Simulation summary

Q: What does PET-MAD-S 1.6 (machine-learned potential) give for a neutral vacancy on the Pd sublattice (8-fold site) in ordered Hf1.5Ti0.5Pd in P4mm (24 atoms per supercell, pure elements as reference)?
A: The energy of formation is 2.14 eV.